DFT results

- MoCoCu2 (#99): DFT-PBEsol unit cell volume 48.15 Å³, number of formula units Z 1
- Be2TaVC2 (#187): DFT-PBE unit cell volume (6 atoms) 52.33 Å³
- Cs2MgCdCl6 (#164): r²SCAN+rVV10 unit cell volume (10 atoms) 284.0 Å³
- HfTiMoNi (#216): DFT (r2SCAN) unit cell volume 250.3 Å³, number of formula units Z 4
- Al2Ga2AsSb3 (#25): PET-MAD-S 1.6 (machine-learned potential) unit-cell volume (8 atoms) 220.2 Å³, volume per atom 27.52 Å³
- Li4LaAsI4 (I4/mmm): r²SCAN+rVV10 volume of the conventional unit cell 620.4 Å³, number of formula units Z 2
- TiAl3-type TaPd3: PET-OMat-S (machine-learned potential) cell volume V (Z = 2) 124.6 Å³
- AlB5P6 (#187): revPBE+D3(BJ) volume of the unit cell (Z = 1) 187.7 Å³
- Sr3CoNbO7 (Aea2): hybrid DFT (HSE06) unit cell volume (Z = 4) 645.1 Å³, volume per atom 13.44 Å³
- ZrV2 (P63/mmc): DFT (r2SCAN) volume of the conventional unit cell (Z = 4) 204.2 Å³
- TbNi2Sb2 (#129): DFT (r2SCAN) unit cell volume 191.8 Å³, number of formula units Z 2
- Ba4SnSbI (Imma): r²SCAN+rVV10 unit-cell volume 1581 Å³, number of atoms in the cell 28
- NdB4 (#127): RPBE unit cell volume (Z = 4) 219.8 Å³, volume per atom 10.99 Å³
- BaSrFe2O5 (#5): r²SCAN+rVV10 conventional cell volume 271.6 Å³, number of atoms in the cell 18
- YScSe2 (R3m): DFT (r2SCAN) unit cell volume (hexagonal axes) 267.5 Å³, number of atoms in the cell 12
- pyrite CoS2: DFT-PBEsol cell volume V (12 atoms) 157.3 Å³